Computed values

We ran PBEsol on Si$_{7}$C (Pmm2, orthorhombic) (remark: without LO-TO splitting) and found that its highest phonon wavenumber at q = 0 (without LO–TO splitting) is 697 cm⁻¹.
When CuMo6Se6 (C2/m) is calculated with r2SCAN+rVV10, the EFG V$_{zz}$ (Cu) is -4.07 ×10²¹ V/m², the quadrupole asymmetry parameter for copper is 0.92, the modulus of the copper nuclear quadrupole coupling e²Qq/h is 21.6 MHz and the highest ν$_{NQR}$(Cu) is 12.3 MHz.
We ran vdW-DF on Ru$_{2}$VTi$_{3}$Si$_{4}$ (Amm2, orthorhombic) and found that its net spin moment is 0.09 Bohr magnetons per atom.
When C$_{8}$H$_{2}$I$_{4}$O$_{4}$ (C2/m, monoclinic) is calculated with r2SCAN+D3(BJ) (remark: without LO-TO splitting), the highest phonon wavenumber at q = 0 (without LO–TO splitting) is 2681 cm⁻¹.
When InCu$_{6}$Ge (P$\bar{6}$m2, hexagonal) is calculated with r2SCAN, the per-atom electron population of the occupied Cu(3d) states is 9.8, the barycentre of the filled part of the Cu 3d band referenced to the Fermi energy is -3.28 eV, the per-atom electron population of the occupied In(5s) states is 1.3, the barycentre of the filled part of the In 5s band referenced to the Fermi energy is -6.62 eV, the per-atom electron population of the occupied In(5p) states is 2.8 and the barycentre of the filled part of the In 5p band referenced to the Fermi energy is -3.78 eV.
When GaIn$_{4}$Zn(110) (I422, tetragonal) (half a plane of In termination above In) is calculated with r2SCAN, the electron work function is 4.03 eV.
We ran r2SCAN on In$_{4}$Pd$_{2}$Y$_{3}$ (P$\bar{6}$, hexagonal) and found that its per-atom electron population of the occupied In(5p) states is 2.2 and its barycentre of the filled part of the In 5p band referenced to the Fermi energy is -2.52 eV.
When C$_{14}$H$_{9}$F$_{3}$N$_{3}$ (P$\bar{1}$, triclinic) is calculated with r2SCAN+rVV10, the net spin moment is 0.00 Bohr magnetons per atom.
When Y$_{6}$As$_{3}$PSe$_{2}$ (C2/m, monoclinic) is calculated with r2SCAN, the elastic stiffness constant C$_{44}$ is 83.4 GPa, the elastic stiffness constant C$_{55}$ is 49.2 GPa, the elastic stiffness constant C$_{66}$ is 45.5 GPa, the elastic stiffness constant C$_{15}$ is 17.4 GPa, the elastic stiffness constant C$_{25}$ is -9.4 GPa and the elastic stiffness constant C$_{35}$ is -7.0 GPa.
We ran r2SCAN on Sr2Pd3O8 (R-3m) and found that its one-dimensional r.m.s. amplitude of vibration of strontium atoms at 298 K is 0.082 angstrom, its one-dimensional r.m.s. amplitude of vibration of palladium atoms at 298 K is 0.067 angstrom and its one-dimensional r.m.s. amplitude of vibration of oxygen atoms at 298 K is 0.084 angstrom.
We ran r2SCAN on PtMo$_{2}$(001) (Cmcm, orthorhombic) and found that its surface energy σ is 2.37 J/m2.
When TiNi4Ga (Cmmm) is calculated with SevenNet-0 (machine-learned potential), the G$_{H}$ is 69.49 GPa, the aggregate Young's modulus Y (VRH) is 185.4 GPa, the isotropic Poisson ratio (VRH) is 0.334, the isotropic aggregate V$_{P}$ is 6.058 km s⁻¹, the transverse acoustic velocity v$_{T}$ in polycrystalline form is 3.024 km s⁻¹ and the Debye temperature Θ$_{D}$ from the average sound velocity is 431.4 K.
We ran r2SCAN+rVV10 on Pa-3 RuTe2(100) on P63/mmc BaAgP(10-10) and found that its W$_{sep}$ is 0.834 J/m2, its shortest interatomic distance across the interface is 2.82 angstrom and its interface dipole is 1.01 eV.
When a TaNi$_{2}$(001)/Sb$_{2}$TeSe$_{2}$(0001) junction is calculated with r2SCAN+rVV10, the shortest interatomic distance across the interface is 2.42 angstrom.
When GdScGe2O7 (C2) is calculated with r2SCAN, the bulk modulus is 131 GPa.
We ran r2SCAN on Lu$_{4}$B$_{3}$C$_{4}$ (P$\bar{1}$, triclinic) and found that its Lu-5d N(E$_{F}$) per eV per Lu atom is 0.21, its Lu-4f N(E$_{F}$) per eV per Lu atom is 0.006, its B-2p N(E$_{F}$) per eV per B atom is 0.11 and its C-2p N(E$_{F}$) per eV per C atom is 0.13.
We ran r2SCAN on Pb$_{3}$NiY$_{5}$ (P6$_{3}$/mcm, hexagonal) and found that its unscreened Drude plasma frequency ħω_p is 2.11 eV, its unscreened plasma energy (minimum over polarisation directions) is 1.63 eV, its lowest plasmon energy is 13.44 eV, its solar absorptivity of the opaque material is 49 %, its visible light transmittance of a 10 nm film is 27 % and its spectral extent of optical hyperbolicity is 0.00 eV.
When the a-HfSiO$_{4}$/OsZr interface is calculated with r2SCAN with HSE06 band edges (remark: a learned potential made the glass; doubtful), the p-SBH is 4.90 eV.
When Cd$_{3}$Rb$_{2}$Br$_{8}$ (C2/m, monoclinic) is calculated with r2SCAN+rVV10 shifted to the HSE06 gap, the long-wavelength refractive index is 1.80, the electronic dielectric constant is 3.24, the n at 589 nm is 1.84, the Δn (long-wavelength limit) is 0.012, the birefringence at 589 nm is 0.016 and the V-number is 27.
When Pd$_{3}$YSr$_{2}$Sb$_{4}$ (P$\bar{4}$m2, tetragonal) is calculated with r2SCAN+rVV10, the average Sr Bader charge is 1.43 e, the average Y Bader charge is 1.64 e, the average Pd Bader charge is -0.76 e and the average Sb Bader charge is -0.56 e.
We ran r2SCAN on Zn$_{2}$PtBa (Cmcm, orthorhombic) and found that its per-atom electron population of the occupied Ba(5p) states is 6.0, its barycentre of the filled part of the Ba 5p band referenced to the Fermi energy is -13.93 eV, its per-atom electron population of the occupied Pt(5d) states is 9.5, its barycentre of the filled part of the Pt 5d band referenced to the Fermi energy is -3.26 eV, its per-atom electron population of the occupied Zn(3d) states is 10 and its barycentre of the filled part of the Zn 3d band referenced to the Fermi energy is -7.33 eV.
We ran r2SCAN on Co$_{7}$Si (Fm$\bar{3}$m, cubic) and found that its slope of ln(magnetic moment) vs. ln(volume) is 0.65 and its incompressibility K is 203 GPa.
We ran PBEsol on SnAu$_{2}$Ba$_{2}$ (Immm, orthorhombic) (+1.5% biaxial strain in the (100) plane) (remark: without LO-TO splitting) and found that its highest phonon wavenumber at q = 0 (without LO–TO splitting) is 102 cm⁻¹.
When Rh3Al (I4/mmm) is calculated with rev-vdW-DF2 (remark: doubtful: it includes the strain energy of another functional's geometry), the ΔE$_{f}$ is -0.45 eV atom⁻¹.
When PtZnH$_{6}$ (R$\bar{3}$, rhombohedral) is calculated with PBEsol, the ΔE$_{f}$ is 0.06 eV atom⁻¹.
When ZnCuF$_{4}$ (C2/c, monoclinic) is calculated with r2SCAN, the RMS atomic displacement (F, a axis, 298 K) is 0.110 angstrom, the rms vibrational amplitude of F in the b direction at 298 K is 0.123 angstrom and the r.m.s. amplitude of thermal vibration of F along the c-axis at T = 298 K is 0.110 angstrom.
We ran r2SCAN on Pt$_{4}$NiFe$_{4}$ (I4/mmm, tetragonal) and found that its μ_0M_s is 1.41 T and its Fermi-level spin polarization is -64 %.
When Au$_{2}$Mg (C2/m, monoclinic) is calculated with r2SCAN, the optical absorption per unit volume of a small spherical particle in water between 400 and 700 nm is 21 μm²/μm³ and the optical absorption per unit volume of a small spherical particle in water between 700 and 1350 nm is 2.3 μm²/μm³.
We ran r2SCAN on largely disordered Ni3Y on amorphous Al2O3 with 7 O/nm² between them (remark: a learned potential made the glass; this method failed its lab check) and found that its effective work function is 4.160 eV.
When ScY$_{2}$N$_{3}$ (P$\bar{3}$m1, trigonal) is calculated with HSE06 + spin-orbit coupling, the undoped a-axis Seebeck coefficient at 600 K is -328 μV/K, the undoped a-axis Seebeck coefficient at 900 K is -220 μV/K, the intrinsic Seebeck coefficient along the c axis at 600 K is -347 μV/K and the intrinsic Seebeck coefficient along the c axis at 900 K is -244 μV/K.
We ran r2SCAN on Al$_{2}$MoSc (Immm, orthorhombic) and found that its modulus of the molybdenum nuclear quadrupole coupling e²Qq/h is 1.41 MHz, its highest ν$_{NQR}$(Mo) is 0.424 MHz, its EFG V$_{zz}$ (Al) is -2.60 ×10²¹ V/m², its quadrupole asymmetry parameter for aluminum is 0.18, its modulus of the aluminum nuclear quadrupole coupling e²Qq/h is 9.21 MHz and its highest ν$_{NQR}$(Al) is 2.75 MHz.
When lead indium tantalate (C2/m, monoclinic) is calculated with r2SCAN shifted to the HSE06 gap + spin-orbit coupling, the direct absorption edge (α = 1 μm⁻¹) is 3.22 eV, the calculated blueshift of the absorption onset from the bandgap is 0.18 eV, the direct absorption edge (α = 10 μm⁻¹) is 4.04 eV, the absorption coefficient at 589 nm from direct transitions is 0.00 per μm and the ideal solar cell efficiency for a 0.5 μm thick absorber with direct absorption only is 2.5 %.